Simulation summary

[r2SCAN] orthorhombic MgV2O5 (Cmcm): cell volume V = 403.6 Å³, number of atoms in the cell = 32, volume per atom = 12.61 Å³
[HSE06] NaLiGa2Si4O12 (C2): cell volume V = 415.2 Å³, number of formula units Z = 2
[r2SCAN] cubic Nb12Cu3Pb (Fm-3): cell volume V (64 atoms) = 1106 Å³
[r2SCAN] tetragonal Sc4NiIr3 (I4/mmm): cell volume V (16 atoms) = 262.1 Å³, volume per atom = 16.38 Å³